r2SCAN gives Sc4CoGe8 [Pmm2, #25] a unit cell volume of 230.6 Å³, a number of formula units Z of 1 and a volume per atom of 17.74 Å³.
HSE06 gives MgBe2O3 [Cmc2_1, #36] a unit cell volume (24 atoms) of 195.1 Å³.
PBEsol gives L10 CoPt [P4/mmm] a unit cell volume (2 atoms) of 25.82 Å³.
PET-OMat-S (machine-learned potential) gives Hf3P2Se3 [P-62m, #189] a volume of the conventional unit cell (Z = 1) of 167.7 Å³.
r2SCAN predicts that ZnSn2Se3 [I4/mmm, #139] has a volume of the unit cell (Z = 2) of 306.9 Å³ and a volume per atom of 25.58 Å³.
BEEF-vdW gives Ti7Ge [Pm-3, #200] a conventional cell volume of 134.1 Å³ and a number of formula units Z of 1.
PBEsol predicts that SnGe4SiN8 [R3m] has a volume of the unit cell (hexagonal axes) of 428.7 Å³ and a number of atoms in the cell of 42.
PBE gives WSbO5 [Pnma] a conventional cell volume of 490.2 Å³ and a number of atoms in the cell of 28.
LDA gives NiSnP [F-43m, #216] a unit-cell volume (Z = 4) of 197.4 Å³.
rev-vdW-DF2 predicts that AuC2N3 [Cmcm, #63] has a unit-cell volume of 335.2 Å³, a number of formula units Z of 4 and a volume per atom of 13.97 Å³.
r2SCAN predicts that Au4Cu3Ga [Fmmm, #69] has a cell volume V (Z = 4) of 479.1 Å³.
r2SCANh gives Mn3Mg2STe4 [R3m, #160] (remark: not the ground state) a cell volume (hexagonal axes) of 920.7 Å³ and a number of formula units Z of 3.
MACE-MPA-0 (machine-learned potential) predicts that MgCuO2 [Amm2] has a unit cell volume of 230.2 Å³, a number of atoms in the cell of 24 and a volume per atom of 9.590 Å³.
PBEsol gives Hf2ZrCAs [R3m, #160] a cell volume V (hexagonal axes) of 259.6 Å³ and a number of formula units Z of 3.
r2SCAN gives OsSi7O16 [C2, #5] a volume of the conventional unit cell (Z = 2) of 727.7 Å³ and a volume per atom of 15.16 Å³.
EAM (force field) gives TiNi [P4/nmm] (remark: doubtful: it relaxed to a cell whose proportions differ from the given one's by over 8%) a unit cell volume of 57.04 Å³, a number of formula units Z of 2 and a volume per atom of 14.26 Å³.
PBEsol predicts that Mg2HgZnSe4 [P-4m2, #115] has a unit cell volume of 206.5 Å³, a number of atoms in the cell of 8 and a volume per atom of 25.81 Å³.
LDA predicts that SnCdSe2 [Pmmn] has a cell volume V of 213.7 Å³ and a number of atoms in the cell of 8.
PET-OMat-S (machine-learned potential) predicts that W2GeSi [P-6m2, #187] has a unit-cell volume of 61.96 Å³ and a number of formula units Z of 1.
r2SCAN gives LiMgIn [P3m1] a unit cell volume of 61.98 Å³ and a number of formula units Z of 1.
r2SCAN+rVV10 predicts that Y2RuPdZn [Imm2, #44] has a conventional cell volume (10 atoms) of 199.4 Å³.
PET-OMat-S+D3(BJ) (machine-learned potential) predicts that In2PSb [P3m1, #156] has a conventional cell volume of 120.9 Å³ and a number of atoms in the cell of 4.
LDA predicts that magnesium cyanamide [R-3m, #166] has a unit cell volume (hexagonal axes, Z = 3) of 125.3 Å³.
r2SCAN gives Ru6Al5Ge [Cmmm, #65] a cell volume of 318.2 Å³ and a number of formula units Z of 2.